Computed values

We ran B3LYP-D3(BJ) on BCl3 at a reaction temperature of 120 °C and found that its ΔE_r on the oxide surface is -0.72 eV.
When Ga2AlN3 (Immm) is calculated with PBEsol, the V/N is 9.0 Å^3/atom.
When TaI2Br3 (Pmmn) is calculated with rev-vdW-DF2, the ρ is 4.64 g/cc and the energy relative to the most stable decomposition products is 63 meV per atom.
When Mg5Sb2Br4 (C2, monoclinic) is calculated with r²SCAN+rVV10, the V/N is 32.1 Å^3/atom.
When Rb2C2O4 (Cmmm) (start: r²SCAN) is calculated with G₀W₀@r²SCAN, the minimum direct band gap E_g (G0W0 on r2SCAN) is 6.90 eV and the offset of the smallest direct gap above the band gap in G0W0 starting from r2SCAN is 0.14 eV.
We ran PBEsol on NbRe2 (I4/mmm, tetragonal) and found that its phonon-limited in-plane resistivity ρ_ab at room temperature is 14.07 micro-ohm cm, its c-axis resistivity due to electron-phonon scattering at room temperature is 17.47 micro-ohm cm, its electron-phonon coupling constant λ is 0.907 and its electron mean free path at room temperature is 4.352 nm.
We ran r2SCAN on Rb2TiWO6 (R3m) and found that its ρ is 6.30 g/cc, its energy relative to the most stable decomposition products is 110 meV per atom and its cohesive energy E_c is 5.67 eV atom⁻¹.
When δ-aluminum oxide hydroxide (Pmn21, orthorhombic) is calculated with r2SCAN, the theoretical E_g^dir is 6.86 eV.
We ran r2SCAN on CsBaBi (Pnma, orthorhombic) and found that its ρ is 5.21 g/cc, its energy relative to the most stable decomposition products is -52 meV per atom and its cohesive energy E_c is 2.59 eV atom⁻¹.
When La4Bi3 (I-43d, cubic) is calculated with r²SCAN+rVV10, the net magnetization is 0.37 Bohr magnetons per atom.
We ran r²SCAN+rVV10 on TeO2 (P3121) and found that its ΔH_f is -1.11 eV atom⁻¹. Experiment gives TeO2 (P41212) a formation enthalpy of -77.1 kcal/mol, or -1.11 eV/atom (298 K).
We ran PBEsol on B1 scandium monoarsenide (at a pressure of 5 GPa) and found that its Poisson's ratio (Voigt–Reuss–Hill average) is 0.261, its longitudinal sound speed in the polycrystalline material is 6.129 km s⁻¹, its transverse elastic wave velocity in the polycrystal is 3.484 km s⁻¹ and its elastic-constant Debye temperature T_D is 432.8 K.
When LiVO2 (I41/amd, tetragonal) is calculated with r²SCAN+U, the V/N is 8.9 Å^3/atom.
We ran r2SCAN on Li4HgP2 (R-3m, rhombohedral) and found that its electronic contribution to the dielectric constant is 6.23.
We ran r2SCAN on Nb6AlSn (Pm-3) (remark: the magnetic order is undecided) and found that its net magnetization is 0.16 Bohr magnetons per atom.
We ran r2SCAN on NaPdSe (P4/nmm, tetragonal) and found that its V/N is 20.1 Å^3/atom.